## BaSrCaF6 in Imm2
GGA-PBEsol results
unit cell volume (Z = 2): 289.7 Å³

## Sc3NiAl3Ge2 in P-62m
r²SCAN results
unit cell volume: 151.6 Å³
number of atoms in the cell: 9
volume per atom: 16.84 Å³

## Ca2AgCuS4 in C2/m
GGA-PBEsol results
unit cell volume (16 atoms): 324.1 Å³

## PtIn4 in Im-3m
r²SCAN results
unit cell volume: 251.1 Å³
number of atoms in the cell: 10

## Zr2VSi2 in P4/mbm
MACE-MPA-0 (machine-learned potential) results
unit cell volume: 169.6 Å³
number of atoms in the cell: 10

## AlY3C in Pm-3m
r2SCAN+D3(BJ)-ATM results
unit cell volume (5 atoms): 115.7 Å³

## Li4C4Bi in R-3m
GGA-PBEsol results
unit cell volume (hexagonal axes): 804.6 Å³
number of atoms in the cell: 54

## Ir2TiAl in I4/mmm
r²SCAN results
unit cell volume: 114.5 Å³
number of atoms in the cell: 8